First-principles data

[DFT (r2SCAN)] orthorhombic Pr2Pt3Ga5 (No. 72): unit cell volume (40 atoms) = 763.6 Å³
[hybrid DFT (HSE06)] monoclinic InSnI2Br (No. 8): volume of the unit cell (20 atoms) = 854.9 Å³, volume per atom = 42.74 Å³
[DFT-PBEsol] hexagonal HfTa8AlC6 (No. 187): unit cell volume (Z = 1) = 207.7 Å³, volume per atom = 12.98 Å³
[DFT (r2SCAN)] tetragonal Ti5Fe3C (No. 123): volume of the conventional unit cell = 117.6 Å³, number of formula units Z = 1